Calculated properties

| formula | functional | remark | result |
|---|---|---|---|
| In3Hf electrode on a-HfO2 | r²SCAN | a learned potential made the glass | vacuum WF of the gate electrode with the dielectric removed 3.99 eV; work of separation W_sep without relaxation 0.922 J m-2 |
| Ba electrode on a-HfSiO4 | r²SCAN | a learned potential made the glass | vacuum WF of the gate electrode with the dielectric removed 2.28 eV |
| Cu3W on amorphous ZrO2 | r²SCAN | a learned potential made the glass | vacuum WF of the gate electrode with the dielectric removed 4.157 eV; work of separation W_sep without relaxation 1.450 J m-2 |
| HfTi electrode on a-ZrO2 | r²SCAN | a learned potential made the glass | vacuum WF of the gate electrode with the dielectric removed 3.585 eV; work of separation W_sep without relaxation 4.621 J m-2 |
| Hf3W electrode on a-HfSiO4 | r²SCAN | a learned potential made the glass | vacuum WF of the gate electrode with the dielectric removed 3.379 eV; work of separation W_sep without relaxation 2.895 J m-2 |
| crystalline Ta3NbC4 electrode on a-ZrO2, with 2 interfacial O atoms per nm² | r²SCAN | a learned potential made the glass | vacuum WF of the gate electrode with the dielectric removed 5.455 eV; work of separation W_sep without relaxation 3.878 J m-2 |
| crystalline Cr3Mo electrode on a-ZrO2 | r²SCAN | a learned potential made the glass | vacuum WF of the gate electrode with the dielectric removed 4.704 eV; work of separation W_sep without relaxation 3.167 J m-2 |
| crystalline Nb3Al electrode on a-ZrO2, with 4.5 interfacial O atoms per nm² | r²SCAN | a learned potential made the glass | vacuum WF of the gate electrode with the dielectric removed 4.688 eV; work of separation W_sep without relaxation 3.113 J m-2 |